DFT results

silver indium gallium telluride (Ag2InGaTe4) [I-42m, No. 121] / r2SCAN+rVV10 / rms displacement at 298 K (Te, c) 0.126 Å / rms displacement at 298 K (Te, perpendicular to c) 0.138 Å
silver cadmium gallium selenide (AgCd2GaSe4) [I-42m, No. 121] / r2SCAN+rVV10 / rms displacement at 298 K (Se, c) 0.132 Å / rms displacement at 298 K (Se, perpendicular to c) 0.125 Å
calcium zinc antimonide (Ca2ZnSb2) [Ibam, No. 72] / r2SCAN+rVV10 / rms displacement at 298 K (Sb, a) 0.108 Å / rms displacement at 298 K (Sb, b) 0.103 Å / rms displacement at 298 K (Sb, c) 0.100 Å
calcium magnesium copper phosphide (Ca2Mg2CuP3) [P63/mmc, No. 194] / r2SCAN / rms displacement at 298 K (Ca, c) 0.088 Å / rms displacement at 298 K (Ca, perpendicular to c) 0.092 Å / rms displacement at 298 K (Mg, c) 0.091 Å / rms displacement at 298 K (Mg, perpendicular to c) 0.088 Å / rms displacement at 298 K (Cu, c) 0.103 Å / rms displacement at 298 K (Cu, perpendicular to c) 0.092 Å
YHfSbO6 [P-31c, No. 163] / r2SCAN / rms displacement at 298 K (Y, c) 0.063 Å / rms displacement at 298 K (Y, perpendicular to c) 0.072 Å / rms displacement at 298 K (Hf, c) 0.082 Å / rms displacement at 298 K (Hf, perpendicular to c) 0.057 Å / rms displacement at 298 K (Sb, c) 0.065 Å / rms displacement at 298 K (Sb, perpendicular to c) 0.054 Å
NiFe2(PO4)3 [R-3c, No. 167] / r2SCAN+U / rms displacement at 298 K (Ni, c) 0.069 Å / rms displacement at 298 K (Ni, perpendicular to c) 0.086 Å / rms displacement at 298 K (Fe, c) 0.067 Å / rms displacement at 298 K (Fe, perpendicular to c) 0.075 Å / rms displacement at 298 K (P, c) 0.078 Å / rms displacement at 298 K (P, perpendicular to c) 0.066 Å
LiUO2(AsO4)·4H2O [P4/n] / r2SCAN+rVV10 / rms displacement at 298 K (As, c) 0.124 Å / rms displacement at 298 K (As, perpendicular to c) 0.097 Å / rms displacement at 298 K (O, c) 0.144 Å / rms displacement at 298 K (O, perpendicular to c) 0.145 Å
MgAlO(PO4) [P21/c, No. 14] / r2SCAN / rms displacement at 298 K (Mg, a) 0.084 Å / rms displacement at 298 K (Mg, b) 0.075 Å / rms displacement at 298 K (Mg, c) 0.079 Å / rms displacement at 298 K (Al, a) 0.067 Å / rms displacement at 298 K (Al, b) 0.069 Å / rms displacement at 298 K (Al, c) 0.071 Å
potassium nickel arsenide (K2NiAs2) [Cmcm, No. 63] / r2SCAN+rVV10 / rms displacement at 298 K (As, a) 0.120 Å / rms displacement at 298 K (As, b) 0.142 Å / rms displacement at 298 K (As, c) 0.118 Å
BaZn2Si2O7 [Cmcm] / r2SCAN / rms displacement at 298 K (Si, a) 0.073 Å / rms displacement at 298 K (Si, b) 0.086 Å / rms displacement at 298 K (Si, c) 0.084 Å / rms displacement at 298 K (O, a) 0.102 Å / rms displacement at 298 K (O, b) 0.112 Å / rms displacement at 298 K (O, c) 0.104 Å
intermetallic YPd [Cmcm, No. 63] / r2SCAN / rms displacement at 298 K (Y, a) 0.091 Å / rms displacement at 298 K (Y, b) 0.089 Å / rms displacement at 298 K (Y, c) 0.098 Å / rms displacement at 298 K (Pd, a) 0.120 Å / rms displacement at 298 K (Pd, b) 0.099 Å / rms displacement at 298 K (Pd, c) 0.094 Å
barium copper fluoride (BaCuF4) [Cmc21, No. 36] / r2SCAN / rms displacement at 298 K (F, a) 0.127 Å / rms displacement at 298 K (F, b) 0.124 Å / rms displacement at 298 K (F, c) 0.119 Å